Calculated properties

monoclinic Gd₂O₃ | r2SCAN | unit-cell volume (30 atoms): 433.8 Å³
LaY₃Lu₄O₁₂ (Pm, No. 6) | MACE-MPA-0 (machine-learned potential) | unit-cell volume: 277.4 Å³ | number of atoms in the cell: 20